Crystal & Symmetry & Case & Theory & Remark & Result \\
\hline
zircon-type dysprosium arsenate & - & - & DFT (r2SCAN) & - & B/G 2.37; compressional wave velocity 5.97 km/s; vt 3.11 km/s; vm 3.48 km/s; ΘD 440 K; minimal lattice thermal conductivity (k_min) 1.2 W/m-K \\
triclinic BaAg₂SnSeS₃ & P1, #1 & - & r2SCAN+rVV10 & - & energy above the convex hull 4 meV per atom; cohesive energy (E_coh) 3.91 eV per atom; volumetric mass density 5.27 g/cm^3; spin-orbit-corrected formation energy per atom -0.909 eV per atom \\
melt-quenched amorphous Hf₃₃.₃₃O₆₆.₆₇ & - & point defect Bᵢ & hybrid DFT (HSE06) & this method failed its lab check; a learned potential made the glass & σ of ε(+3/+2) − E_VBM over sites 0.27 eV; σ of ε(+2/+1) − E_VBM over sites 0.57 eV; σ of ε(+3/+1) − E_VBM over sites 0.30 eV \\
CuAlSnS4 & Imma & at 300 K & DFT (r2SCAN) & - & median mean free path of heat-carrying phonons 120 nm; median phonon group velocity (heat-carrying modes) 3.2 km/s; thermal-conductivity-weighted median phonon lifetime 32 ps \\